Simulation summary

r²SCAN+rVV10 with HSE06 band edges predicts that substitutional iron on the lanthanum site (Fe_La) in LaBi3Se6 (space group P2_1/m) has an ε(-1/0) − E_v of 0.41 eV, an E_c − ε(-1/0) of 1.16 eV, an ε(-2/-1) − E_v of 1.46 eV and an E_c − ε(-2/-1) of 0.11 eV.